r²SCAN+U run on FeBaRb2O4 in I-4 finished: effective mass of holes in the a–b plane = 13 m_e, m*h,∥c = 13 m_e
r²SCAN+U+rVV10 run on MgMnO2H2Cl2 in P3m1 finished: effective mass of holes in the a–b plane = 6.3 m_e
r²SCAN+rVV10 run on RbTlGa2I4 in P2/m finished: b-axis hole mass mh,b = 0.37 m_e, effective hole mass along a direction tilted 5° from the c axis = 0.39 m_e, hole mass 5° off the bc-plane normal = 0.44 m_e
r2SCAN run on GaMnIO6 in P-31c finished: effective mass of holes in the a–b plane = 15 m_e, m*h,∥c = 48 m_e
r²SCAN+rVV10 run on Hg2Tl5I4Br5 in I4/mcm finished: effective mass of holes in the a–b plane = 1.6 m_e, m*h,∥c = 2.5 m_e
r²SCAN+rVV10 run on SnRbCsI4 in I4mm finished: effective mass of holes in the a–b plane = 0.083 m_e
r2SCAN run on K6U5V2O23 in P21/c finished: hole mass 2° off the bc-plane normal = 3.0 m_e, effective hole mass along a direction tilted 2° from the c axis = 4.5 m_e
r²SCAN+U run on FeNbO4 in I-4m2 finished: effective mass of holes in the a–b plane = 2.6 m_e, m*h,∥c = 1.7 m_e
r²SCAN+rVV10 run on Pa3IBr7 in P3m1 finished: effective mass of holes in the a–b plane = 2.0 m_e, m*h,∥c = 14 m_e
r2SCAN run on Be3P2O8 in C2/c finished: m*h (2° off [10−1]) = 3.9 m_e, b-axis hole mass mh,b = 14 m_e, hole mass 24° off the bc-plane normal = 15 m_e
r2SCAN run on V2NbRbO8 in Pnma finished: b-axis hole mass mh,b = 9.4 m_e, hole effective mass along [100] = 10 m_e, m*h,∥c = 15 m_e
r²SCAN+rVV10 run on C4H10I3NZr in P-1 finished: m*h (3° off [110]) = 1.1 m_e, m*h (6° off [1−10]) = 3.8 m_e, hole effective mass mh* normal to the (001) plane = 26 m_e
r²SCAN+rVV10 run on C10H12Cl2CuN4O2 in P-1 finished: m*h (22° off [110]) = 11 m_e, m*h (15° off [1−10]) = 15 m_e
r2SCAN run on CaHgSiO4·H2O in Cc finished: hole mass 17° off the bc-plane normal = 3.3 m_e, effective hole mass along a direction tilted 17° from the c axis = 8.9 m_e, b-axis hole mass mh,b = 15 m_e
r2SCAN run on olivine Fe2GeS4 finished: b-axis hole mass mh,b = 4.3 m_e, m*h,∥c = 8.2 m_e, hole effective mass along [100] = 12 m_e
r²SCAN+rVV10 run on C14H12BrNO4 in C2 finished: m*h,∥c = 14 m_e